Computed values

When BiNi2ScO6 in R3 is calculated with DFT (r2SCAN), the unit-cell volume (hexagonal axes, Z = 3) is 337.8 Å³.
We ran rVV10 on ZrSe3 in P2_1/m and found that its unit-cell volume (Z = 2) is 198.4 Å³.
When InYAl2N4 in P3m1 is calculated with PET-OMat-S (machine-learned potential), the unit-cell volume (8 atoms) is 110.5 Å³.
We ran DFT (r2SCAN) on NaBaHfBiO6 in P4_2/mmc and found that its unit-cell volume (Z = 2) is 285.0 Å³ and its volume per atom is 14.25 Å³.
We ran PET-OMat-S (machine-learned potential) on Au3CuInBi in P3m1 (remark: doubtful: it relaxed to a cell whose proportions differ from the given one's by over 8%) and found that its unit-cell volume (6 atoms) is 128.9 Å³.
We ran r²SCAN+rVV10 on Pb2SeI2 in R-3m and found that its unit-cell volume (hexagonal axes) is 547.2 Å³, its number of atoms in the cell is 15 and its volume per atom is 36.48 Å³.
When Pt10PbGe in P-1 is calculated with DFT-PBEsol, the unit-cell volume is 189.1 Å³ and the number of formula units Z is 1.
We ran LAK on chalcopyrite CdGeP2 and found that its unit-cell volume (Z = 4) is 376.6 Å³.
We ran r²SCAN+rVV10 on orthorhombic CaTiO3 and found that its unit-cell volume (20 atoms) is 221.2 Å³.
When Rb4HfTe4 in I-42m is calculated with DFT-PBEsol, the unit-cell volume (Z = 2) is 798.6 Å³ and the volume per atom is 44.37 Å³.
When Ga5AlSb5As in P3m1 is calculated with DFT-PBEsol, the unit-cell volume (12 atoms) is 330.5 Å³.
We ran DFT (r2SCAN) on NaAl(SO4)2 in C2/m and found that its unit-cell volume is 278.6 Å³ and its number of atoms in the cell is 24.